First-principles data

We ran r²SCAN+U on Li$_5$Mn$_5$O$_{12}$ [C2/m] and found that its antiferromagnetic-to-paramagnetic transition temperature is 48 K, its mean-field ordering temperature is 157 K, its Curie–Weiss θ is 11 K and its total magnon bandwidth W$_{mag}$ is 37 meV.